First-principles data

PET-OMAD-S (machine-learned potential) predicts that LuAu2 in I4/mmm, #139 has a cell volume V of 116.7 Å³, a number of atoms in the cell of 6 and a volume per atom of 19.45 Å³.
PBEsol predicts that Sb3Fe2AlO9 in Cmmm, #65 has a unit cell volume (Z = 2) of 320.4 Å³ and a volume per atom of 10.68 Å³.
r2SCAN gives IrInSb in F-43m, #216 a cell volume V (Z = 4) of 258.5 Å³.
r2SCAN+rVV10 predicts that MgCo2O4 in Pmmn, #59 has a conventional cell volume of 262.9 Å³, a number of atoms in the cell of 28 and a volume per atom of 9.390 Å³.